Calculated properties

r²SCAN+rVV10 predicts that Na<sub>2</sub>CeSb<sub>2</sub>S<sub>6</sub> in #12 has a nearest-neighbour Sb–S distance of 2.68 Å, a nearest-neighbour Ce–S distance of 2.69 Å and a nearest-neighbour Na–S distance of 2.88 Å.
r²SCAN+U+rVV10 predicts that MnGa<sub>2</sub>Br<sub>8</sub> in #12 has a K<sub>0</sub> of 11 GPa.
r²SCAN gives Sr<sub>2</sub>ZnGa<sub>3</sub>Al<sub>4</sub> in #115 a K<sub>0</sub> of 60 GPa.
r²SCAN+rVV10 gives Am<sub>2</sub>Bi in #139 a small-sphere absorption in water over the 400–700 nm range of 14 μm²/μm³ and a small-sphere absorption in water over the 700–1350 nm range of 9.5 μm²/μm³.
r²SCAN+U predicts that Ca<sub>2</sub>NbMoO<sub>6</sub> in #14 has an electron effective mass m<sub>n</sub>* (density of states) of 1.6 m₀, a N<sub>c</sub> at 300 K of 5.1e+19 per cm³, an energy of the next same-spin conduction band above the lowest conduction band of 0.19 eV, a m<sub>h</sub>* of 3.7 m₀, a m<sub>h</sub>* (DOS) of 4.5 m₀ and a valence-band effective DOS at 300 K of 2.4e+20 per cm³.
r²SCAN predicts that Ag<sub>2</sub>MgGeSe<sub>2</sub>Te<sub>2</sub> in #5 (at the lattice parameters of Ag<sub>2</sub>CdGeSe<sub>2</sub>Te<sub>2</sub>) has a lowest q = 0 optical phonon frequency ν<sub>opt</sub> (minus sign if imaginary) of 35.51 cm⁻¹.
r²SCAN gives BaSrYSbO<sub>6</sub> in #216 a mean atoms-in-molecules (AIM) charge on Ba of 1.58 e, a mean atoms-in-molecules (AIM) charge on Sr of 1.65 e, a mean atoms-in-molecules (AIM) charge on Y of 2.21 e, a mean atoms-in-molecules (AIM) charge on Sb of 3.07 e and a mean atoms-in-molecules (AIM) charge on O of -1.42 e.
r²SCAN gives LaZn2In in Pmma (remark: elastically unstable) an elastic stiffness C11 of 97.0 GPa, an elastic stiffness C12 of 52.2 GPa, an elastic stiffness C13 of 37.0 GPa, an elastic stiffness C22 of 110 GPa, an elastic stiffness C23 of 46.4 GPa and an elastic stiffness C33 of 95.9 GPa.
r²SCAN predicts that La<sub>2</sub>IrCu<sub>3</sub>Ga<sub>4</sub> in #115 (remark: metallic, and in good metals electrons carry most of the heat) has a Pugh's ductility index (B/G) of 2.88, a longitudinal speed of sound of 4.18 km/s, a S-wave velocity V<sub>S</sub> of 2.03 km/s, an average acoustic velocity of 2.29 km/s, a Debye temperature of 258 K and an amorphous limit of the lattice thermal conductivity of 0.66 W/(m K).
r²SCAN predicts that Na<sub>2</sub>Ag<sub>3</sub>F<sub>8</sub> in #2 has an electron effective mass m<sub>n</sub>* (density of states) of 10 m₀, a N<sub>c</sub> at 300 K of 8.4e+20 per cm³, an energy of the next same-spin conduction band above the lowest conduction band of 0.01 eV, a m<sub>h</sub>* of 13 m₀, a m<sub>h</sub>* (DOS) of 9.8 m₀ and a valence-band effective DOS at 300 K of 7.7e+20 per cm³.
r²SCAN gives FeAu2In in Pmmm (+1.5% uniaxial strain along [100]) a DOS near E<sub>F</sub> (about ±0.4 eV) of 0.514 states/eV per atom, a maximum local spin moment of 3.092 μB, a strain energy per atom of 0.488 meV/atom and a σ<sub>uniaxial</sub> (tensile > 0) of 0.852 GPa.
HSE06 predicts that FrLi<sub>3</sub>Te<sub>2</sub> in #12 has a theoretical energy gap of 3.1 eV.
r²SCAN+rVV10 gives PtAl<sub>2</sub>Br<sub>4</sub>Cl<sub>4</sub> in #12 an energy above hull (E<sub>hull</sub>) of 61 meV/atom, a cohesive energy of the solid of 3.47 eV per atom, a crystal density of 3.73 g/cm^3 and a formation energy per atom including spin-orbit coupling of -1.211 eV per atom.
PET-OMat-S (machine-learned potential) predicts that BaCo<sub>2</sub>C<sub>2</sub> in #139 has a lowest q = 0 optical phonon frequency ν<sub>opt</sub> (minus sign if imaginary) of 95.48 cm⁻¹.
r²SCAN gives La<sub>2</sub>Ni<sub>2</sub>Zn in #65 an elastic stiffness C44 of 23.0 GPa, an elastic stiffness C55 of 24.1 GPa and an elastic stiffness C66 of 24.6 GPa.
r²SCAN+U gives CaFeSnF6 in P42nm a nearest-neighbour Fe–F distance of 1.97 Å, a nearest-neighbour Sn–F distance of 2.20 Å and a nearest-neighbour Ca–F distance of 2.26 Å.
GLLB-SC gives C<sub>18</sub>H<sub>24</sub>N<sub>2</sub>O<sub>4</sub> in #2 (under 2 GPa pressure) (remark: doubtful) an effective mass of electrons of 1.26 m₀.
r²SCAN+rVV10 with HSE06 band edges gives Pnma SrH2(001) on C2/c LaNbO4(110) a barrier height for holes going from the film to the substrate of 1.58 eV and a barrier height for electrons going from the substrate to the film of 0.53 eV.
DD-r²SCANH predicts that Be2Zn3S3Te2 in R3m (+1.8% shear strain between [0001] and [1-100]) has a theoretical energy gap of 1.9 eV.
r²SCAN+U+rVV10 predicts that RbTlNiCl6 in P312 has a main component V<sub>zz</sub> of the EFG tensor at Rb of -3.38 ×10²¹ V/m², an EFG asymmetry parameter η at the Rb site of 0.00, a Rb quadrupolar coupling magnitude of 10.9 MHz, a highest nuclear quadrupole resonance frequency of rubidium of 5.46 MHz, a main component V<sub>zz</sub> of the EFG tensor at Tl of 3.54 ×10²¹ V/m² and an EFG asymmetry parameter η at the Tl site of 0.00.
r²SCAN gives CaAg<sub>8</sub>Al<sub>4</sub> in #139 a spectral reflectance R(λ) at 450 nm of 65 %, a spectral reflectance R(λ) at 550 nm of 65 %, a spectral reflectance R(λ) at 633 nm of 69 % and a spectral reflectance R(λ) at 650 nm of 70 %.
r²SCAN+U gives Li3Ni(AsO4)(CO3) in P21/m an atomic volume of 10 Å3/atom.
r²SCAN+rVV10 and r²SCAN gives Sr<sub>2</sub>MgBiSb in #36 (remark: signs depend on the cell's orientation) a piezoelectric polarisation per unit strain, e<sub>15</sub> of -0.04 C/m², a piezoelectric polarisation per unit strain, e<sub>24</sub> of -0.18 C/m², a piezoelectric polarisation per unit strain, e<sub>31</sub> of 0.01 C/m², a piezoelectric polarisation per unit strain, e<sub>32</sub> of -0.45 C/m² and a piezoelectric polarisation per unit strain, e<sub>33</sub> of 0.73 C/m².
r²SCAN+rVV10 gives WSb<sub>4</sub> in #15 a theoretical energy gap of 0.0 eV.